Computed values

1. ordered In2Se2.5S0.5 (#119), Cu_i center: r²SCAN (remark: may include the filling of a band) binding energy of one added Cu atom 0.01 eV